## BeTe (F-43m)
PBEsol, with HSE06's band energies results
ambipolar electron-hole mobility: 678 cm²/(V s)